Simulation summary

| Crystal | Method | Conventional cell volume [Å³] | Number of atoms in the cell |
|---|---|---|---|
| chalcopyrite cadmium silicon arsenide | GGA-PBEsol | 380.6 | 16 |